Calculated properties

When hexagonal GaErO3 is calculated with r2SCAN, the volume of the unit cell (30 atoms) is 360.6 Å³. We ran r2SCAN on ordered PbMg0.5Zn0.5Se2 (space group Pm) and found that its conventional cell volume (8 atoms) is 247.4 Å³. We ran r2SCAN on BaPd2F11 (space group I4/mcm) and found that its conventional cell volume (56 atoms) is 927.9 Å³ and its volume per atom is 16.57 Å³. When ZrHf3O8 (space group P-4m2) is calculated with r2SCAN, the conventional cell volume is 169.2 Å³ and the number of formula units Z is 1. We ran rev-vdW-DF2 on Al2TaC3 (space group P-3m1) and found that its unit cell volume is 61.80 Å³ and its number of formula units Z is 1. We ran r2SCAN on NbTa3C4 (space group Fmm2) and found that its unit cell volume is 368.8 Å³ and its number of formula units Z is 4. When InAuSe2 (space group I-42d) is calculated with r2SCAN, the volume of the conventional unit cell is 442.4 Å³, the number of formula units Z is 4 and the volume per atom is 27.65 Å³. We ran PBE on Ga8Fe4Sm (space group I4/mmm) and found that its volume of the conventional unit cell is 390.0 Å³, its number of formula units Z is 2 and its volume per atom is 15.00 Å³. When CuHg2BSe4 (space group I-42m) is calculated with r2SCAN+rVV10, the unit cell volume is 357.6 Å³ and the number of atoms in the cell is 16. When CaBaSbF7 (space group P21/c) is calculated with r2SCAN, the cell volume is 632.0 Å³, the number of formula units Z is 4 and the volume per atom is 15.80 Å³. We ran r2SCAN on Zr4GaS8 (space group F-43m) and found that its cell volume V (Z = 4) is 1148 Å³. We ran PET-OMat-S+D3(BJ) (machine-learned potential) on ScSbSe2Te (space group R3m) and found that its cell volume (hexagonal axes) is 393.4 Å³ and its number of formula units Z is 3. When Ga4Se3 (space group Pnnm) is calculated with r2SCAN+rVV10, the unit cell volume is 632.8 Å³ and the number of formula units Z is 4. We ran r2SCAN+rVV10 on Mg2BaCs3Br9 (space group P-3m1) and found that its cell volume V is 530.2 Å³ and its number of atoms in the cell is 15. When ZrIr2Au (space group P4/mmm) is calculated with PBEsol, the unit cell volume (4 atoms) is 63.53 Å³. We ran r2SCAN on MgAg2Ga (space group Fm-3m) and found that its volume of the conventional unit cell is 271.8 Å³, its number of atoms in the cell is 16 and its volume per atom is 16.99 Å³. We ran r2SCAN on KTe (space group Pbam) and found that its cell volume (8 atoms) is 288.6 Å³. When Sn2SiS2Se4 (space group P3m1) is calculated with rVV10, the volume of the conventional unit cell (Z = 1) is 218.4 Å³ and the volume per atom is 24.27 Å³. We ran r2SCAN+rVV10 on Zn3SeO4F4 (space group P2/m) and found that its volume of the unit cell (12 atoms) is 128.0 Å³. When BiSb2Te3 (space group P-3m1) is calculated with rev-vdW-DF2, the volume of the conventional unit cell (12 atoms) is 399.2 Å³ and the volume per atom is 33.27 Å³. We ran BEEF-vdW on NiWS4 (space group P2/c) and found that its unit-cell volume is 207.0 Å³, its number of formula units Z is 2 and its volume per atom is 17.25 Å³. When ordered Sr0.5Ca0.5H2 (space group Pmn21) is calculated with PBEsol, the volume of the conventional unit cell (12 atoms) is 154.0 Å³. When RbAuSe2 (space group P4/mbm) is calculated with r2SCAN, the unit-cell volume is 240.2 Å³ and the number of formula units Z is 2. When CdCaPH (space group R-3m) is calculated with r2SCAN, the unit cell volume (hexagonal axes) is 454.3 Å³, the number of formula units Z is 6 and the volume per atom is 18.93 Å³.